Calculated properties

According to r2SCAN, MgCrV2O6 [R3] has a D_calc of 4.65 g cm⁻³, an energy above the convex hull of competing phases of 48 meV atom⁻¹, an atomization energy per atom of 5.81 eV per atom and an electronic density of states at the Fermi level N(EF) of 0.60 per eV per atom. At the r2SCAN level, CaSnTeO₆ [P312] shows a D_calc of 5.25 g cm⁻³, an energy above the convex hull of competing phases of -16 meV atom⁻¹ and an atomization energy per atom of 4.69 eV per atom. At the r2SCAN level, Zr2GeSb3 [Pmc21] shows a D_calc of 7.55 g cm⁻³, an energy above the convex hull of competing phases of -3 meV atom⁻¹, an atomization energy per atom of 4.46 eV per atom and an electronic density of states at the Fermi level N(EF) of 0.27 per eV per atom. At the r2SCAN level, NiTiS₃ [C2/m] shows a D_calc of 3.92 g cm⁻³, an atomization energy per atom of 4.71 eV per atom and an electronic density of states at the Fermi level N(EF) of 0.034 per eV per atom.